Simulation summary

According to HSE06 + SOC, electron carriers in Cu₂HfS₃ (No. 11) has a thermopower at 900 K for a doping level of 1e+18 cm⁻³ of -693 μV/K, a thermopower at 900 K for a doping level of 1e+19 cm⁻³ of -497 μV/K, a thermopower at 900 K for a doping level of 1e+20 cm⁻³ of -298 μV/K and a thermopower at 900 K for a doping level of 1e+21 cm⁻³ of -97 μV/K.

According to r2SCAN+rVV10, CsTaI6 (C2/c) has a C44 of 7.3 GPa, a C55 of 7.2 GPa, a C66 of 8.1 GPa, a C15 of -0.8 GPa, a C25 of -0.1 GPa and a C35 of 1.1 GPa.

At the PBEsol+DMFT level, MoCl₄ (No. 12) shows a maximum dynamically screened moment of a d shell in the paramagnetic state of 0.651 μ_B, a maximum short-time (τ = 0) d-shell moment of 1.773 μ_B and a ratio of the quasiparticle effective mass to the band mass of 1.514.

At the r²SCAN level, NaPt₃AgB (No. 191) shows a D_calc of 12.26 g/cm3, an energy relative to the most stable decomposition products of 48 meV atom⁻¹, a cohesion energy of 4.89 eV/atom and a Fermi-level density of states of 0.25 per eV per atom.

According to HSE, Ag₇Pt (No. 12) has a calculated VBM–CBM gap of 0.00 eV.

At the r2SCAN+U and HSE06 level, ScV₂O₆ (No. 8) shows a C44 of 19.5 GPa, a C55 of 74.4 GPa, a C66 of 39.9 GPa, a C15 of 7.6 GPa, a C25 of -33.4 GPa and a C35 of -28.8 GPa.

According to r²SCAN, HfCoGa₂ (No. 107) has a bulk modulus B of 155 GPa.

According to r2SCAN with HSE06 band edges, F vacancy in YOF (P21/c) (remark: further charges may be stable) has a ZPL for capture of a valence-band hole (initial charge state 0) of 4.30 eV, a reorganisation energy λ for hole capture by a centre of charge 0 of 1.36 eV, a ⟨ħω⟩ (h⁺ capture, initial q = 0) of 42 meV, a Huang–Rhys factor S (lower bound, hole capture, q = 0) of 32.7 and a vertical emission energy for radiative hole capture by the 0 state of 2.94 eV.

According to r²SCAN, ScZr₅Ni₆ (No. 71) has a scandium 3d density of states at the Fermi energy per eV per scandium atom of 0.57, a zirconium 4d density of states at the Fermi energy per eV per zirconium atom of 0.95 and a nickel 3d density of states at the Fermi energy per eV per nickel atom of 0.52.

According to r²SCAN, Sc₂Pt₄InGe (No. 38) has a plasma frequency of 3.21 eV, a root-mean-square Fermi velocity of 4.67 ×10⁵ m/s, a resistivity–mean free path product (ρλ) of 24.0 ×10⁻¹⁶ Ω m², a minimum plasma energy ħω_p of 2.25 eV, a plasma frequency along the direction where it is highest of 4.40 eV and a best-axis ρλ of 13.5 ×10⁻¹⁶ Ω m².

According to r²SCAN, Re₂N (No. 194) has a plasma frequency of 5.42 eV, a root-mean-square Fermi velocity of 6.33 ×10⁵ m/s, a resistivity–mean free path product (ρλ) of 11.0 ×10⁻¹⁶ Ω m², a minimum plasma energy ħω_p of 4.84 eV, a plasma frequency along the direction where it is highest of 5.69 eV and a best-axis ρλ of 10.1 ×10⁻¹⁶ Ω m².

At the HSE level, a zinc-site vacancy in brannerite-type ZnV₂O₆ shows a (+4/+3) transition level above the valence band of 0.25 eV, a (+4/+3) transition level below the conduction band of 3.57 eV, a (+3/+2) triple donor level above the valence band of 0.89 eV, a (+3/+2) triple donor level below the conduction band of 2.92 eV, a (+2/-2) transition level above the valence band of 1.58 eV and a (+2/-2) transition level below the conduction band of 2.24 eV.

According to r²SCAN, Li₂IrPtCd₂In₂ (No. 115) has an EFG Vzz (Cd) of -2.30 ×10²¹ V/m², a quadrupole asymmetry parameter for cadmium of 0.92, an EFG Vzz (In) of -4.64 ×10²¹ V/m², a quadrupole asymmetry parameter for indium of 0.89, a modulus of the indium nuclear quadrupole coupling e²Qq/h of 86.6 MHz and a highest In NQR frequency of 13.5 MHz.

According to r²SCAN, Ba₂Pd₂Sn (No. 71) has an average Bader volume of Ba of 27.8 Å^3, an average Bader volume of Pd of 26.5 Å^3 and an average Bader volume of Sn of 32.3 Å^3.

At the r2SCAN+rVV10 level, 1L SnS₂ on a Ru(0001) electrode (remark: the sheet didn't stay whole) shows an unrelaxed work of adhesion of 6.152 J m⁻², a height of the monolayer above the substrate surface of 1.789 Å, a work function Φ of the contact of 5.140 eV and a vacuum level with the sheet relative to that without it of 0.745 eV.

According to r²SCAN, CaZr(AsO₄)₂ (No. 119) (T/K = 600) has a median mean free path of heat-carrying phonons of 13 nm, a median heat-carrier speed of 3.7 km/s and a median lifetime of heat-carrying phonons of 3.3 ps.

According to HSE, Mn3PaO8 (C2/m) has a largest absolute integrated magnetization in any Mn atomic sphere of 3.09 μ_B and a largest absolute integrated magnetization in any O atomic sphere of 0.25 μ_B.

At the B3PW91 level, Mg₃P₂O₈ (No. 64) ((001) biaxial strain, ε = +2%) shows a calculated smallest direct gap of 7.487 eV.

According to r2SCAN+rVV10, the V₂AlC(0001)/Si₂N₂O(010) interface (remark: this method failed a lab check: work of separation) has a work of interfacial separation of 3.47 J m⁻².

According to DFT-LDA, a (1 1 0) slab of RuCuAl₃ (No. 107) (d_slab = 6.6 Å) (remark: doubtful) has a density of states within about 0.2 eV of the Fermi energy of 0.383 states/eV per atom.

According to r2SCAN+U with 6 eV on Ni, a (01-12) slab of NiPtO₃ (No. 148) (on: cation, u: Ni 6) (remark: with the H2O split) has an E_ads (H₂O, metal/metalloid ion site) of -1.91 eV.

At the r²SCAN level, zircon-type TbAsO₄ shows an electronic part of the relative permittivity (εel) of 3.36, an ionic dielectric constant of 5.79, a refraction index of 1.83, a birefringence of 0.114, a reflectance R (hν < Eg) of 0.086 and an electronic polarisability of 8.34 Å³ per formula unit.

According to r2SCAN+U, Li₄FeO(PO₄)₂ (No. 12) has a P–O nearest-neighbor distance of 1.50 Å, a Fe–O nearest-neighbor distance of 1.81 Å and a Li–O nearest-neighbor distance of 1.81 Å.

According to CHGNet 0.3.0 (machine-learned potential), Pb₄SnSe₂Te₃ (No. 166) ((0001) biaxial strain, ε = +1.5%) has a total energy per atom referenced to zero strain of 0.840 meV atom⁻¹ and a mean in-plane stress σ∥ (positive = tensile) of 0.277 GPa.